Calculated properties

According to r2SCAN+D3(BJ), C2H12F6N2Si [C2/c] has a unit cell volume (Z = 4) of 822.8 Å³. At the PBEsol level, BiTl5Se4 [C2/m] shows a unit cell volume of 601.8 Å³, a number of formula units Z of 2 and a volume per atom of 30.09 Å³. At the r2SCAN+rVV10 level, CdGeSe [P3m1] shows a unit cell volume (3 atoms) of 67.59 Å³. At the BEEF-vdW level, Ni2LiNaO4 [P-1] shows a unit cell volume (8 atoms) of 77.27 Å³ and a volume per atom of 9.659 Å³. According to r2SCAN, Al3Ni2La [P6/mmm] has a unit cell volume (Z = 1) of 101.0 Å³. At the PBE level, Pt4Bi7Sb [R3] shows a unit cell volume (hexagonal axes, 36 atoms) of 942.3 Å³. According to HSE06, CuZn2Gd2 [C2/m] has a unit cell volume (Z = 4) of 435.3 Å³ and a volume per atom of 21.77 Å³. At the HSE06 level, FrRbCu2Te2 [C2/m] shows a unit cell volume of 401.4 Å³ and a number of formula units Z of 2. At the r2SCAN level, scheelite WCaO4 shows a unit cell volume (24 atoms) of 311.7 Å³. According to r2SCAN, WCrBa2O6 [Fm-3m] has a unit cell volume of 512.0 Å³, a number of formula units Z of 4 and a volume per atom of 12.80 Å³. According to TM, Au2BaSi2 [Fmmm] has a unit cell volume (20 atoms) of 411.8 Å³. At the PET-OMat-S (machine-learned potential) level, HfGeO4 [Cmmm] shows a unit cell volume of 135.1 Å³ and a number of atoms in the cell of 12. According to LDA, Pb2Cr [I4/mmm] (remark: not the ground state) has a unit cell volume of 138.4 Å³ and a number of atoms in the cell of 6. At the GFN1-xTB (tight binding) level, WTiS3Se [P3m1] (remark: doubtful: it relaxed to a cell whose proportions differ from the given one's by over 8%) shows a unit cell volume of 207.2 Å³ and a number of formula units Z of 2. At the SOGGA level, Ga5NiCoLa [Imm2] shows a unit cell volume (16 atoms) of 260.1 Å³. According to r2SCAN+U, Ti2CuRb2F12 [P21] has a unit cell volume of 502.9 Å³, a number of formula units Z of 2 and a volume per atom of 14.79 Å³. At the PET-OMat-S (machine-learned potential) level, WCuKN2 [P-4m2] shows a unit cell volume (5 atoms) of 85.03 Å³. At the r2SCAN+rVV10 level, Li2SbBiO6 [R3] shows a unit cell volume (hexagonal axes, 30 atoms) of 349.2 Å³. At the GFN1-xTB (tight binding) level, SiC [P-3m1] (remark: doubtful: it relaxed to a cell whose proportions differ from the given one's by over 8%) shows a unit cell volume (12 atoms) of 141.1 Å³. According to HSE06, Sr2LaSbO6 [P21/c] has a unit cell volume (Z = 2) of 300.0 Å³ and a volume per atom of 15.00 Å³. At the vdW-DF-C09 level, In4As3Sb [Amm2] shows a unit cell volume of 484.6 Å³, a number of atoms in the cell of 16 and a volume per atom of 30.29 Å³. According to N12, GaInN2 [R-3m] has a unit cell volume (hexagonal axes) of 129.5 Å³, a number of formula units Z of 3 and a volume per atom of 10.79 Å³. According to PBEsol, Ga2BP3 [P3m1] has a unit cell volume of 102.9 Å³, a number of atoms in the cell of 6 and a volume per atom of 17.16 Å³. According to PET-OMAD-S (machine-learned potential), AlGa5N3Sb3 [Pm] has a unit cell volume (Z = 1) of 253.0 Å³. According to PBE+D3(BJ), MoTaS2Se2 [P-6m2] has a unit cell volume (Z = 1) of 115.3 Å³ and a volume per atom of 19.22 Å³. At the r2SCANh level, ScCuS2 [Pnma] shows a unit cell volume (Z = 4) of 291.0 Å³ and a volume per atom of 18.19 Å³. At the HSE06 level, Sb3O4Br [P4/mmm] shows a unit cell volume of 131.8 Å³ and a number of atoms in the cell of 8. At the r2SCANh level, TaLi5O5 [I-4] shows a unit cell volume of 195.6 Å³ and a number of atoms in the cell of 22. According to HISS, Zn2Pt [P-3m1] has a unit cell volume (Z = 1) of 44.51 Å³ and a volume per atom of 14.84 Å³. At the MACE-MPA-0 (machine-learned potential) level, BAlAsSb [R3m] shows a unit cell volume (hexagonal axes, Z = 3) of 252.0 Å³ and a volume per atom of 21.00 Å³. According to rigid-ion Morse (force field), Ni5CoO6 [P-3m1] has a unit cell volume of 111.0 Å³, a number of formula units Z of 1 and a volume per atom of 9.249 Å³. At the HSEsol level, Co2Zn2Ge [P-3m1] shows a unit cell volume of 64.44 Å³ and a number of formula units Z of 1.